Calculated properties

| Crystal | Space group | Theory | 450 nm reflectance [%] | 550 nm reflectance [%] | 633 nm reflectance [%] | 650 nm reflectance [%] |
|---|---|---|---|---|---|---|
| Ca2Pt4ZnGa3 | P-4m2 | r²SCAN | 56 | 63 | 66 | 68 |
| Zr12ZnIn3 intermetallic | P4/mmm, #123 | r²SCAN | 52 | 56 | 59 | 58 |
| YNiCu4 | P-6m2 | r²SCAN | 59 | 61 | 60 | 61 |
| barium gold bismuth antimonide BaAu2BiSb | P21/m, #11 | r2SCAN+rVV10 | 49 | 47 | 51 | 52 |
| YMg3Ni8 intermetallic | R3m, #160 | r²SCAN | 50 | 61 | 63 | 63 |
| CaAgAu2 | P4/mmm | r²SCAN | 49 | 67 | 70 | 70 |
| AgSbSe2 | R-3m, #166 | r²SCAN | 66 | 60 | 62 | 63 |
| VCuZn | I4mm | r²SCAN | 54 | 54 | 52 | 52 |
| HfZnAl intermetallic | P-6m2, #187 | r²SCAN | 45 | 47 | 49 | 50 |
| Sc3AgC | I4/mcm | r²SCAN | 51 | 49 | 42 | 40 |
| AuZn15 intermetallic | P-6m2, #187 | r²SCAN | 82 | 77 | 76 | 75 |
| CrSiSe2F | P4/mmm, #123 | r²SCAN | 24 | 27 | 39 | 40 |
| Y8Au3Te4Se | R-3m | r2SCAN+rVV10 | 28 | 29 | 25 | 25 |
| FeNi2Cu intermetallic | P4/mmm, #123 | r²SCAN | 63 | 65 | 62 | 62 |
| Sr2GaSnBi intermetallic | Pmmn, #59 | r2SCAN+rVV10 | 37 | 45 | 43 | 43 |
| La4Mg5Co2 intermetallic | P2/m, #10 | r²SCAN | 55 | 58 | 62 | 63 |